Calculated properties

With r2SCAN, we obtain for Zr3Zn3O (Fd-3m) an EFG V_zz (Zr) of -2.65 ×10²¹ V/m², an EFG asymmetry parameter η at the Zr site of 0.50, a magnitude of C_Q(Zr) of 11.3 MHz, a highest zero-field quadrupole resonance frequency of the Zr nuclei of 3.23 MHz, an EFG V_zz (O) of -0.64 ×10²¹ V/m² and an EFG asymmetry parameter η at the O site of 0.00. Calculations on PtS2 (R-3m) with r2SCAN+rVV10 yield a minimum Pt–S interatomic distance of 2.39 Å. With r2SCAN, we obtain for Mn2CoAl3 (P4/mmm) a logarithmic derivative of the magnetic moment with respect to volume of 2.02 and a B of 100 GPa. Calculations on conduction electrons in K2TiF6 (P6_3mc) with r2SCAN + spin-orbit coupling (remark: The electrons are so heavy that they may hop rather than move in bands, which the calculation assumes) yield a 300 K Seebeck coefficient when doped to 1e+18 carriers per cubic centimeter of -909 uV/K, a 300 K Seebeck coefficient when doped to 1e+19 carriers per cubic centimeter of -710 uV/K, a 300 K Seebeck coefficient when doped to 1e+20 carriers per cubic centimeter of -512 uV/K and a 300 K Seebeck coefficient when doped to 1e+21 carriers per cubic centimeter of -312 uV/K. With TASK, we obtain for In5N2P2As (R3m) (+2.4% biaxial strain in the (0001) plane, other dimensions held) a calculated E_gap of 0.00 eV. Calculations on half-Heusler ScPdBi (F-43m) with r2SCAN yield a magnetic moment of 0.00 μ_B/atom. With r2SCAN+U, we obtain for CaNiP4O12 (C2/c) an E_form of -2.52 eV per atom. Calculations on Sc3Mg3PtSi2 (P-62m) with r2SCAN yield a ⟨V_Bader⟩(Sc) of 12.5 Å3, a ⟨V_Bader⟩(Mg) of 6.1 Å3, a ⟨V_Bader⟩(Pt) of 43.7 Å3 and a ⟨V_Bader⟩(Si) of 35.2 Å3. Calculations on Ca2SnS4 (Cmmm) with r2SCAN+rVV10 yield an elastic constant C11 of 74.9 GPa, an elastic constant C12 of 23.8 GPa, an elastic constant C13 of 29.3 GPa, an elastic constant C22 of 95.4 GPa, an elastic constant C23 of 23.9 GPa and an elastic constant C33 of 112 GPa. Calculations on Pnnm Zr2Se(100) on P63/mmc Cr2AlC(0001) with r2SCAN+rVV10 yield an ideal work of separation (W_sep) of 3.10 J m⁻², a d_min (film–substrate) of 2.26 Å and a contact potential difference Φ(Zr2Se) − Φ(Cr2AlC) of -0.824 eV. With r2SCAN, we obtain for Sr2MgPd3Ge4 (P-4m2) a ⟨V_Bader⟩(Sr) of 18.6 Å3, a ⟨V_Bader⟩(Mg) of 6.6 Å3, a ⟨V_Bader⟩(Pd) of 23.0 Å3 and a ⟨V_Bader⟩(Ge) of 22.9 Å3. Calculations on La/Ge(111) with r2SCAN with HSE06 band edges yield an n-type barrier height of 0.45 eV and a p-type barrier height of 0.20 eV. Calculations on L21 Pd2TiIn with r2SCAN yield a volume of 16.4 Å³/atom. With r2SCAN, we obtain for Ba2ZnIn4Al3 (P-4m2) an interband ε_2 averaged over 800–2500 nm of 25. With r2SCAN, we obtain for NaRhBi (P4/nmm) an absorption cross section per unit volume of a small sphere in water from 400 to 700 nm of 18 μm²/μm³ and an absorption cross section per unit volume of a small sphere in water from 700 to 1350 nm of 9.4 μm²/μm³. Calculations on Y3ScZn8 (R3m) with r2SCAN yield an imaginary dielectric function ε_2 (interband only) at 3 eV of 9.3 and an imaginary dielectric function ε_2 (interband only) at 5 eV of 11. With PBE0, we obtain for BaSrMo2O8 (Pm) a frequency of the highest optical mode at Γ in the computed cell of 958.2 cm⁻¹ and an energy relative to the composition-weighted average of BaMoO4 and SrMoO4 in their P21/m forms of 10.32 meV/atom. Calculations on Heusler Pd2MnSb (Fm-3m) with r2SCAN yield an average Pd Bader charge of -0.56 e, an average Mn Bader charge of 0.92 e and an average Sb Bader charge of 0.21 e. Calculations on K2Al2Po3Te (Fmm2) with r2SCAN+SOC yield an electron effective mass of 0.35 mₑ. With r2SCAN, we obtain for ordered HgS0.2Se0.8 (I4/mmm) a lowest q = 0 optical phonon frequency ν_opt (minus sign if imaginary) of 24.72 cm⁻¹. With r2SCAN, we obtain for MgPtAg (C2/m) a density of states at the Fermi energy of 0.28 per eV per atom. Calculations on Hf5MnFe4 (P4/mmm) with MACE-MPA-0 (machine-learned potential) yield a Hill shear modulus of 89.69 GPa, a modulus of elasticity (Hill average) of 224.5 GPa, a C11 of 290.8 GPa, a C12 of 81.67 GPa, a C13 of 80.08 GPa and a C33 of 289.7 GPa. Calculations on ScIr2B2 (I4/mmm) with r2SCAN yield an intensity reflection coefficient at 450 nm of 46 %, an intensity reflection coefficient at 550 nm of 43 %, an intensity reflection coefficient at 633 nm of 44 % and an intensity reflection coefficient at 650 nm of 43 %. With r2SCAN, we obtain for TlAgS (Pnma) an electron effective mass of 0.37 mₑ. With r2SCAN+U, we obtain for inverse spinel NiAl2O4 (P4_122) an EFG V_zz (Ni) of 0.32 ×10²¹ V/m², an EFG asymmetry parameter η at the Ni site of 0.27, a magnitude of C_Q(Ni) of 1.25 MHz and a highest zero-field quadrupole resonance frequency of the Ni nuclei of 0.633 MHz. With r2SCAN, we obtain for Ca2LaNi2Pt7 (R-3m) a ⟨V_Bader⟩(Ca) of 12.8 Å3, a ⟨V_Bader⟩(La) of 20.0 Å3, a ⟨V_Bader⟩(Ni) of 11.7 Å3 and a ⟨V_Bader⟩(Pt) of 20.6 Å3. Calculations on Hf3Pd3Bi2Sb (P-6) with PBEsol yield a volume of 20.0 Å³/atom. With HSE06, we obtain for vacancy-assisted diffusion of substitutional N on O sites in bixbyite Sc2O3 (q = -1) (remark: this method missed its lab check) an energy barrier for migration in three dimensions of 2.95 eV. With r2SCAN, we obtain for Ca3ScHf2P6 (C2/m) a ħω_p of 2.74 eV, a root mean square (RMS) electron velocity on the Fermi surface of 5.29 ×10⁵ m/s, an electrical resistivity times electron MFP of 36.4 ×10⁻¹⁶ Ω m², an ω_p,min of 2.10 eV, a highest plasma frequency ω_p in any direction of 3.01 eV and a best-axis ρλ of 29.9 ×10⁻¹⁶ Ω m². Calculations on Ca2Ir3ZnAl4 (P-4m2) with r2SCAN yield an absorption cross section per unit volume of a small sphere in water from 400 to 700 nm of 20 μm²/μm³ and an absorption cross section per unit volume of a small sphere in water from 700 to 1350 nm of 4.3 μm²/μm³. Calculations on Ba2Zn5In3 (P-4m2) with r2SCAN yield a calculated E_gap of 0.00 eV. Calculations on Hf3Rh2PdAl3 (P-62m) with r2SCAN yield an elastic constant C11 of 243 GPa, an elastic constant C12 of 104 GPa, an elastic constant C13 of 154 GPa, an elastic constant C33 of 165 GPa and an elastic constant C44 of 95.7 GPa.